When Ba$_{4}$LaRu$_{3}$O$_{12}$ in #8 is calculated with HSE06, the computed energy band gap is 1.64 eV.